{"formula": "Mg2CuGaSe4", "sg": "No. 39", "xc": "PET-MAD-S 1.6 (machine-learned potential)", "unit cell volume (32 atoms) [Å³]": 771.4}
{"formula": "ScRuPdSn", "sg": "F-43m", "xc": "DFT-r2SCAN", "unit cell volume (Z = 4) [Å³]": 268.5}